DFT results

Task: estimate the band alignment in G0W0 (on r²SCAN's bands) result for the (100) surface of MgSnI4 [C2/m].
Answer: G0W0 ionization potential of the most stable surface 6.65 eV and surface electron affinity from one-shot GW 3.28 eV